Calculated properties

r²SCAN gives ordered CuAlSe₀.₅S₁.₅ (space group C2, No. 5) a 300 K volume of 19.31 A^3/atom, a mass density at 300 K of 3.83 g/cm^3 and a bulk modulus K_0 in the static approximation of 84 GPa.